{"formula": "Pt2CuAu", "sg": "R-3m", "xc": "r²SCAN", "V/N [Å^3/atom]": 15.0}
{"formula": "Ti2ZrMoC4", "sg": "C2/m", "case": "-1% biaxial strain in the (001) plane", "xc": "PET-MAD-S 1.6 (machine-learned potential)", "V/N [Å^3/atom]": 10.7}
{"formula": "IrTi3Si4", "sg": "Pm, no. 6", "case": "-1.5% uniaxial strain along [100]", "xc": "r²SCAN", "V/N [Å^3/atom]": 14.3}
{"formula": "Al2Yb", "sg": "Fd-3m, no. 227", "xc": "r²SCAN", "V/N [Å^3/atom]": 20.0}